DFT results

[r²SCAN] Ta-Nb-Ni compound TaNbNi8 (P4/m, #83): total magnetic moment = 0.00 μB per formula unit
[r²SCAN+rVV10] Mg-Pt compound MgPt7 (Fm-3m, #225): total magnetic moment = 0.00 μB per formula unit